When MgGeAs2 [I-42d] is calculated with r2SCAN, the orientation-averaged linear thermal expansion coefficient αL(300 K) is 4.982 10⁻⁶/K, the average Grüneisen parameter at room temperature is 0.577, the isobaric heat capacity Cp at room temperature is 92.16 J/(mol K) and the entropy at 298.15 K is 127.64 J/(mol K).
When NiPd4Cu5 [No. 123] is calculated with r2SCAN, the energy above the convex hull is 35 meV/atom, the cohesion energy is 4.13 eV atom⁻¹, the DOS at the Fermi level is 0.55 per eV per atom, the band value of the electronic specific heat coefficient is 13.0 mJ/(mol K²) and the mass density is 10.41 g/cm^3.
When a (11-20) film of BaPdAs (about 9 Å thick) is calculated with PBEsol+DMFT, the Sommerfeld coefficient is 4.251 mJ/(mol K²).
We ran r2SCAN+rVV10 on Ba4BiBr3 [No. 65] and found that its energy above the convex hull is 47 meV/atom, its cohesion energy is 3.78 eV atom⁻¹, its DOS at the Fermi level is 0.49 per eV per atom, its band value of the electronic specific heat coefficient is 9.28 mJ/(mol K²), its mass density is 5.39 g/cm^3 and its energy of formation including the spin-orbit interaction is -1.783 eV atom⁻¹.
When CrMn3Pd12 [No. 123] is calculated with r2SCAN, the energy above the convex hull is 8 meV/atom, the cohesion energy is 4.20 eV atom⁻¹, the DOS at the Fermi level is 0.89 per eV per atom, the band value of the electronic specific heat coefficient is 33.8 mJ/(mol K²) and the mass density is 10.44 g/cm^3.
When the (010) surface of MgRhSi2 [Cmcm] (4.5 Å film) is calculated with PBEsol+DMFT, the Sommerfeld coefficient is 8.544 mJ/(mol K²).
When Sc7Si2Te2 [No. 44] is calculated with r2SCAN, the energy above the convex hull is 35 meV/atom, the cohesion energy is 4.69 eV atom⁻¹, the DOS at the Fermi level is 0.59 per eV per atom, the band value of the electronic specific heat coefficient is 15.4 mJ/(mol K²), the mass density is 4.26 g/cm^3 and the energy of formation including the spin-orbit interaction is -0.863 eV atom⁻¹.
When K4La3PaS8 [No. 166] is calculated with r2SCAN+rVV10, the energy above the convex hull is 31 meV/atom, the cohesion energy is 5.06 eV atom⁻¹, the DOS at the Fermi level is 0.45 per eV per atom, the band value of the electronic specific heat coefficient is 17.0 mJ/(mol K²), the mass density is 3.93 g/cm^3 and the energy of formation including the spin-orbit interaction is -2.071 eV atom⁻¹.